DFT results

r2SCAN + spin-orbit coupling run on high cristobalite (silicon(IV) oxide), electrons finished: maximum S²σ/τ at room temperature = 3.3 ×10¹⁰ W/(m K² s), maximum S²σ/τ at 600 K = 9.1 ×10¹⁰ W/(m K² s), maximum S²σ/τ at 900 K = 17 ×10¹⁰ W/(m K² s)
DFT (r2SCAN) run on Cu2P2Sr (space group P4/nmm, tetragonal) finished: mean Bader charge on strontium atoms = 1.41 e, mean Bader charge on copper atoms = 0.16 e, mean Bader charge on phosphorus atoms = -0.86 e
DFT (PBEsol) run on ordered Ga0.8Al0.2Sb (space group Imm2, orthorhombic), sheared by +6.75% between the [001] and [010] axes finished: lowest optical phonon frequency at Γ (imaginary shown as negative) = 45.35 cm⁻¹
MACE-MPA-0 (machine-learned potential) run on Al2Hf3Nb (space group P-3m1, trigonal) (remark: without LO-TO splitting) finished: top zone-centre optical mode = 308 cm⁻¹
PET-OMat-S (machine-learned potential) run on Al3Co2Ni (space group C2/m, monoclinic), biaxially strained by -1.5% in the (001) plane finished: lowest optical phonon frequency at Γ (imaginary shown as negative) = 154.4 cm⁻¹
r2SCAN+rVV10 run on TiSbSe4 (space group C2/m) finished: E_exf = 18.5 meV/Å², E_exfoliation = 75 meV per atom, density of states D(E_F) of the free-standing layer = 0.45 per eV per atom, single-layer work function Φ = 5.70 eV, monolayer thickness between outermost atomic centers = 3.12 Å
DFT (r2SCAN) run on Fe3Hf4Ni (space group Pmmm, orthorhombic) finished: Θ_CW = 398 K
DFT (r2SCAN) run on TiTa2Al2 (space group P4/mbm) finished: 400–700 nm absorption cross section per volume of a sphere in water in the small-particle limit = 14 μm²/μm³, 700–1350 nm absorption cross section per volume of a sphere in water in the small-particle limit = 6.5 μm²/μm³
r2SCAN+rVV10 run on BrCsHg2S2 (space group Pmmn, orthorhombic) finished: mean Bader charge on cesium atoms = 0.83 e, mean Bader charge on mercury atoms = 0.54 e, mean Bader charge on sulfur atoms = -0.57 e, mean Bader charge on bromine atoms = -0.77 e
r2SCANh run on Bi2O2(SO3) (space group P1) (remark: without LO-TO splitting) finished: top zone-centre optical mode = 1041 cm⁻¹
DFT (r2SCAN) run on RhAl6Si2 (space group P-62m) finished: 400–700 nm absorption cross section per volume of a sphere in water in the small-particle limit = 6.6 μm²/μm³, 700–1350 nm absorption cross section per volume of a sphere in water in the small-particle limit = 3.2 μm²/μm³
rVV10 run on SSe3SnZr (space group P3m1, trigonal) finished: lowest optical phonon frequency at Γ (imaginary shown as negative) = 22.61 cm⁻¹